RaBaTe2 (space group R-3m) by HSEsol => unit cell volume (hexagonal axes, 12 atoms) 528.2 Å³
SrCa2Rh (space group Cmcm) by r²SCAN => unit cell volume (Z = 4) 513.6 Å³, volume per atom 32.10 Å³